Calculated properties

CaGeSe2 (Pmn2_1, orthorhombic) was studied in r2SCAN+rVV10, where its theoretical least direct gap equals 1.17 eV.